Pt6PdRu in P4/mmm, No. 123
functional: r2SCAN + spin-orbit coupling
orbital magnetic moment of palladium with spins along the a axis: 0.014 Bohr magnetons
m_orb(Pd) for M ∥ c: 0.006 Bohr magnetons

Ca5Ta4O15 in P-3c1, holes
functional: r2SCAN + spin-orbit coupling
remark: The holes are so heavy that they may hop rather than move in bands, which the calculation assumes
Seebeck coefficient α for a doping density of 1e+18/cm³ at 900 K: 887 μV/K
Seebeck coefficient α for a doping density of 1e+19/cm³ at 900 K: 689 μV/K
Seebeck coefficient α for a doping density of 1e+20/cm³ at 900 K: 491 μV/K
Seebeck coefficient α for a doping density of 1e+21/cm³ at 900 K: 293 μV/K

AuSr2 in I4/mmm, No. 139
functional: PBEsol
remark: without LO-TO splitting
highest phonon wavenumber at q = 0 (without LO–TO splitting): 129 1/cm

layered hexagonal MoMgN2
functional: r2SCAN
binding energy Eb of the Frohlich hole polaron: 19 meV
electron Fröhlich polaron binding energy: 32 meV

Pd5ScSb in P4/mmm, No. 123
functional: r2SCAN
ρ: 9.67 g/cm3
ΔE vs. competing phases: -17 meV atom⁻¹
cohesive energy: 4.58 eV per atom
density of states at the Fermi level: 0.21 per eV per atom

cubic YH2 (111)/monoclinic LaVO4 (010)
functional: r2SCAN+rVV10
remark: this method failed a lab check: work of separation
interfacial work of separation: 1.05 J/m2

Bi5La3O12 in I-43m, No. 217
functional: r2SCAN
one-dimensional rms displacement of La atoms at 298 K: 0.083 angstrom
one-dimensional rms displacement of Bi atoms at 298 K: 0.082 angstrom
one-dimensional rms displacement of O atoms at 298 K: 0.104 angstrom

V2Ru3 in I4/mmm, Zr substituting for V, 1 in 10
functional: r2SCAN
DOS near EF (about ±0.4 eV): 0.783 states/eV per atom